Calculated properties

Calculations on 4H-silver with SCC-DFTB (tight binding) yield a cell volume V of 77.12 Å³, a number of atoms in the cell of 4 and a volume per atom of 19.28 Å³.

Calculations on rhombohedral zinc silicon nitride [R3m] with r2SCAN meta-GGA yield a cell volume V (hexagonal axes) of 125.8 Å³ and a number of atoms in the cell of 12.

Calculations on rhombohedral ordered Al0.5Ga0.5N [R3m] with DFT (PBE) yield a cell volume V (hexagonal axes) of 134.4 Å³ and a number of atoms in the cell of 12.

Calculations on molybdenum with r2SCAN meta-GGA yield a cell volume V (2 atoms) of 31.42 Å³ and a volume per atom of 15.71 Å³.

With r2SCAN meta-GGA, we obtain for orthorhombic Ir3FeHf2 [Cmmm] a cell volume V (12 atoms) of 190.2 Å³ and a volume per atom of 15.85 Å³.

With r2SCAN meta-GGA, we obtain for orthorhombic silver iodide [Cmcm] a cell volume V of 240.3 Å³ and a number of atoms in the cell of 8.

Calculations on tetragonal Ag2RhLa [I4/mmm] with r2SCAN meta-GGA yield a cell volume V (Z = 2) of 159.4 Å³.

Calculations on trigonal Al2Ru2Si [P-3m1] with r2SCAN meta-GGA yield a cell volume V (Z = 1) of 74.20 Å³ and a volume per atom of 14.84 Å³.

Calculations on orthorhombic ordered Hf0.5Ti0.5O2 [P2_12_12] with HSE06 hybrid DFT yield a cell volume V of 134.2 Å³, a number of atoms in the cell of 12 and a volume per atom of 11.18 Å³.

With r2SCAN meta-GGA, we obtain for rhombohedral SnAs3 [R-3m] a cell volume V (hexagonal axes) of 585.8 Å³ and a number of atoms in the cell of 24.

Calculations on Na2TlBiSe4 [P2/m] with r2SCAN+rVV10 yield a cell volume V of 205.4 Å³, a number of formula units Z of 1 and a volume per atom of 25.67 Å³.

With r2SCAN+rVV10, we obtain for monoclinic CaKAsS4 [P2_1/m] a cell volume V (Z = 2) of 355.6 Å³.

Calculations on Pt3PdGeSi3 [Pm] with rev-vdW-DF2 yield a cell volume V of 125.7 Å³ and a number of formula units Z of 1.

Calculations on rhombohedral Ga2YLaO6 [R32] with SCAN+rVV10 yield a cell volume V (hexagonal axes, 30 atoms) of 340.3 Å³ and a volume per atom of 11.34 Å³.

With HSE06+D3, we obtain for orthorhombic ScSeCl [Pmmn] a cell volume V (Z = 2) of 152.2 Å³ and a volume per atom of 25.37 Å³.

Calculations on TiAs [Fm-3m] with DFT-LDA yield a cell volume V of 131.0 Å³ and a number of formula units Z of 4.

Calculations on cubic NiSc [Pm-3m] with MS2 yield a cell volume V (Z = 1) of 30.98 Å³.

Calculations on orthorhombic strontium stannate [Pnma] with HSE06 hybrid DFT yield a cell volume V of 263.8 Å³, a number of formula units Z of 4 and a volume per atom of 13.19 Å³.

Calculations on tetragonal AgK [P4/mmm] with RPBE yield a cell volume V (2 atoms) of 78.12 Å³.

With r2SCAN meta-GGA, we obtain for orthorhombic Pt2Ir2La3Si4 [Immm] a cell volume V of 437.6 Å³ and a number of formula units Z of 2.

With r2SCAN meta-GGA, we obtain for orthorhombic ZnCdO2 [Cmc2_1] a cell volume V of 206.2 Å³ and a number of formula units Z of 4.

With r2SCAN meta-GGA, we obtain for NbRuZn [P63/mmc] a cell volume V (6 atoms) of 89.78 Å³ and a volume per atom of 14.96 Å³.

With MACE-MPA-0 (machine-learned potential), we obtain for trigonal GeSi3C3Sn [P3m1] (remark: doubtful: it relaxed to a cell whose proportions differ from the given one's by over 8%) a cell volume V (8 atoms) of 114.2 Å³ and a volume per atom of 14.27 Å³.

Calculations on cubic MgBa2SO6 [Fm-3m] with SevenNet-0 (machine-learned potential) yield a cell volume V (40 atoms) of 503.7 Å³.